Calculated properties

r²SCAN+rVV10 predicts that RbCuHgSe$_2$ in P2/c has a per-atom electron population of the occupied Se(4p) states of 5.0 and a selenium 4p band centre (filled states only, valence band top at zero) of -2.34 eV.

DFT-r2SCAN predicts that Ba$_2$Cd(BO$_3$)$_2$ in C2/m has a gravimetric heat capacity at constant volume (298 K) of 0.385 J/g·K.

rVV10 gives W$_3$MoS$_4$Te$_4$ in P3m1 (biaxial ε$_∥$ = -2%, (0001) plane) a V/N of 22 Å3/atom.

r²SCAN+rVV10 predicts that Zr2SiAsSe2 in P-4m2 has an imaginary part of the dielectric constant due to interband transitions at 3 eV of 16 and an imaginary part of the dielectric constant due to interband transitions at 5 eV of 14.

DFT-r2SCAN gives Ga in dilute solid solution in Zr$_3$AlN in Cmcm (remark: it replaces Al) a solution energy at the solubility limit of 0.02 eV and a solute relaxation volume of -1.3 Å³ per solute atom.

HSE06 + spin-orbit coupling gives YAgTe$_2$ in P-42$_1$m an intrinsic electrical conductivity divided by the relaxation time at 900 K of 0.0013 ×10¹⁸ per Ω m s.

DFT-HSE06 predicts that ordered Sb$_2$Te$_{1.5}$S$_{1.5}$ in Pmc2$_1$ has a calculated minimum vertical gap between the valence and conduction bands of 0.76 eV.

DFT-r2SCAN predicts that Ta$_6$NbRu$_5$ in Immm has an abs. cross section per particle volume (small sphere in water, 400–700 nm) of 8.5 μm²/μm³ and an abs. cross section per particle volume (small sphere in water, 700–1350 nm) of 4.0 μm²/μm³.